Simulation summary

r²SCAN predicts that B19 MoRh (Pmma) (+1.2% uniaxial strain along [010]) has a lowest optical phonon at the zone centre (negative if imaginary) of 37.43 cm⁻¹.
GGA-PBEsol predicts that Sc3Zr (Pmm2) has a lowest optical phonon at the zone centre (negative if imaginary) of 102.7 cm⁻¹, an electron-phonon coupling constant λ of 0.562 and an electrons' mean free path at 300 K of 1.863 nm.
SevenNet-0 (machine-learned potential) gives Al8P4As3Sb (P3m1) (-2.25% uniaxial strain along [11-20], other dimensions held) a lowest optical phonon at the zone centre (negative if imaginary) of 30.95 cm⁻¹.
GGA-PBEsol gives Al5C3N (P63mc) a lowest optical phonon at the zone centre (negative if imaginary) of 80.51 cm⁻¹, a mean electronic relative permittivity of 7.266 and a long-wavelength refractive index (mean over directions) of 2.696.
GGA-PBEsol predicts that Na3LaO3 (Pm-3m) has a lowest optical phonon at the zone centre (negative if imaginary) of 126.2 cm⁻¹, a mean lattice thermal conductivity at 300 K of 6.342 W/(m K) and a mean lattice thermal conductivity at 300 K with a single isotope of each element of 6.345 W/(m K).
GGA-PBEsol gives ThOsH6 (R-3m) (at 6 GPa) a lowest optical phonon at the zone centre (negative if imaginary) of 86.89 cm⁻¹, a mean electronic relative permittivity of 10.16, a long-wavelength refractive index (mean over directions) of 3.187 and a birefringence (extraordinary less ordinary index) of -0.017.
PET-OMAD-S+D3(BJ) (machine-learned potential) gives Na3InI2Cl4 (P-1) (ε_biax = +1% in the (001) plane) a lowest optical phonon at the zone centre (negative if imaginary) of 38.01 cm⁻¹.
HSEsol predicts that CrMoC2 (P-6m2) has a lowest optical phonon at the zone centre (negative if imaginary) of 287.5 cm⁻¹.
HSE predicts that In5Al3P8 (Cm) has a lowest optical phonon at the zone centre (negative if imaginary) of 51.50 cm⁻¹.
r²SCAN gives Cs2Ni4Se3S (Amm2) a lowest optical phonon at the zone centre (negative if imaginary) of 22.00 cm⁻¹.
PET-MAD-S 1.6 (machine-learned potential) gives La4Rh4PbSi3 (I4mm) (cell parameters taken from Y4Rh4PbSi3) a lowest optical phonon at the zone centre (negative if imaginary) of 68.80 cm⁻¹.
PET-OMAD-S (machine-learned potential) predicts that InGa3Al2Sb6 (Cm) has a lowest optical phonon at the zone centre (negative if imaginary) of 34.26 cm⁻¹.
PET-OMAD-S (machine-learned potential) gives Mg5STe4 (Imm2) a lowest optical phonon at the zone centre (negative if imaginary) of 36.76 cm⁻¹.
DFT-LDA predicts that InN (P-6m2) has a lowest optical phonon at the zone centre (negative if imaginary) of 192.2 cm⁻¹.
HSE predicts that BaMgZnGa2 (I-4m2) has a lowest optical phonon at the zone centre (negative if imaginary) of 85.83 cm⁻¹.
SOGGA gives MgFeO2 (P4/mmm) a lowest optical phonon at the zone centre (negative if imaginary) of 205.3 cm⁻¹.
PET-OMat-S (machine-learned potential) gives MnTiF6 (Fm-3m) a lowest optical phonon at the zone centre (negative if imaginary) of -212.2 cm⁻¹.
GGA-PBEsol predicts that MgZr3N (Pmmm) has a lowest optical phonon at the zone centre (negative if imaginary) of 132.3 cm⁻¹, an electron-phonon coupling constant λ of 0.323 and an electrons' mean free path at 300 K of 5.937 nm.
MACE-MPA-0 (machine-learned potential) gives modified-fluorite RuO2 a lowest optical phonon at the zone centre (negative if imaginary) of 166.2 cm⁻¹.
GGA-PBEsol gives Zn3NCl2I (Pm) a lowest optical phonon at the zone centre (negative if imaginary) of 56.10 cm⁻¹, a mean electronic relative permittivity of 4.768 and a long-wavelength refractive index (mean over directions) of 2.184.
GGA-PBEsol gives GaAlN2 (R-3m) (uniaxially strained by +0.8% along [11-20]) a lowest optical phonon at the zone centre (negative if imaginary) of 186.4 cm⁻¹, a mean lattice thermal conductivity at 300 K of 16.92 W/(m K), a lattice thermal conductivity across the c axis at 300 K of 16.82 W/(m K), a lattice thermal conductivity along the c axis at 300 K of 17.12 W/(m K) and a mean lattice thermal conductivity at 300 K with a single isotope of each element of 17.02 W/(m K).
PET-OMAD-S (machine-learned potential) predicts that V3Ga3Al2 (Pmmm) has a lowest optical phonon at the zone centre (negative if imaginary) of 112.9 cm⁻¹.
HSE gives AgCuZnSiSe4 (I-4) (ε_biax = -0.5% in the (100) plane) a lowest optical phonon at the zone centre (negative if imaginary) of 50.87 cm⁻¹.
r²SCAN predicts that BaCaSnSb2 (Cmc21) has a lowest optical phonon at the zone centre (negative if imaginary) of 35.96 cm⁻¹.